First-principles data

r2SCAN+rVV10 gives SbBSeS3 (space group P2_12_12_1, orthorhombic) a unit cell volume of 576.5 Å³ and a number of atoms in the cell of 24.
r2SCAN+rVV10 gives Sn3O4 (space group Pca21) a conventional cell volume of 453.0 Å³, a number of formula units Z of 4 and a volume per atom of 16.18 Å³.
PET-OMat-S+D3(BJ) (machine-learned potential) predicts that Al5GaN5P (space group R3, rhombohedral) has a unit cell volume (hexagonal axes) of 426.6 Å³ and a number of formula units Z of 3.
LDA predicts that Mg2SSe (space group R-3m) has a unit cell volume (hexagonal axes) of 222.4 Å³, a number of formula units Z of 3 and a volume per atom of 18.53 Å³.